| Crystal | Symmetry | Theory | Remark | Net magnetic moment [μB per formula unit] |
|---|---|---|---|---|
| NdMgSnSb | P4/nmm | r²SCAN+rVV10 | 4f moments left out | 0.00 |
| Co1 Pd2 | P-3m1 | r2SCAN | - | 2.72 |
| Ga1 La2 P1 | Cmcm | r2SCAN | - | 0.00 |
| K1 Lu2 Na1 O4 | R-3m | r2SCAN | - | 0.00 |
| CaBe2Ge2-type SmNi2As2 | - | r2SCAN | 4f moments left out | 0.00 |
| Co2 F6 K1 Rb1 | Fm-3m | PBEsol | - | 0.00 |
| KErO2 | R-3m | r2SCAN | 4f moments left out | 0.00 |
| Au1 O6 Ta1 W1 | C222<sub>1</sub> | r2SCAN | - | 0.00 |
| Ga2 O3 | R3m | r²SCAN+rVV10 | - | 0.00 |
| Ru1 S1 Te1 | Pca2<sub>1</sub> | r²SCAN+rVV10 | - | 0.00 |
| F5 Mo1 N2 | Immm | r²SCAN+U+rVV10 | - | 0.00 |
| Co2 Mn2 Ni5 | C2/m | PBEsol | another spin order may be lower | 11.15 |
| Hf2 Pt1 S5 | P-1 | r²SCAN+rVV10 | - | 0.00 |
| Bi1 In11 S36 Y12 | Pm | HSE06+D3 | - | 0.00 |
| Mg2FeRh4Sn | P4/mmm | r2SCAN | - | 4.61 |
| FeNi15Sb4 | P4/mmm | r2SCAN | the magnetic order is undecided | 6.39 |